Computed values

PBEsol predicts that PbZn6Te7 (#160) (in the PbCd6Te7 lattice) has a calculated direct gap Eg,dir of 0.208 eV.